Calculated properties

Q: What does r²SCAN give for LaVSe3 in Pnma?
A: The magnetic transition temperature from mean-field theory (MFT) is 826 K, the θCW is 826 K and the magnon bandwidth is 366 meV.

Task: estimate the r2SCAN+U result for ZrVO₄ in I4₁/a.
Answer: magnetic transition temperature from mean-field theory (MFT) 21 K and θCW 21 K